First-principles data

| crystal | space group | case | theory | result |
|---|---|---|---|---|
| AuNiV2 | P4/mmm | - | r2SCAN meta-GGA | optical absorption per unit volume of a small spherical particle in water between 400 and 700 nm 11 μm²/μm³; optical absorption per unit volume of a small spherical particle in water between 700 and 1350 nm 4.5 μm²/μm³ |
| AgLiS | Fddd | - | r2SCAN shifted to the HSE06 gap | RI (long-wavelength limit) 2.34; electronic contribution to the dielectric constant 5.50; refractive index n (λ = 589 nm) 2.50; birefringence in the long-wavelength limit 0.049; optical birefringence at 589 nm 0.089; direct absorption edge (α = 1 μm⁻¹) 2.77 eV |
| ZrNi6Al | P4/mmm | at 4 GPa | GGA-PBEsol | electronic density of states near the Fermi level (within about 0.2 eV) 0.730 states/eV per atom |
| TiSc2O5 | Pnma | - | r2SCAN meta-GGA | u_rms(Sc) along a at 298 K 0.078 angstrom; rms vibrational amplitude of Sc in the b direction at 298 K 0.079 angstrom; rms displacement of Sc along c at 298 K 0.103 angstrom; u_rms(Ti) along a at 298 K 0.071 angstrom; rms vibrational amplitude of Ti in the b direction at 298 K 0.053 angstrom; rms displacement of Ti along c at 298 K 0.079 angstrom |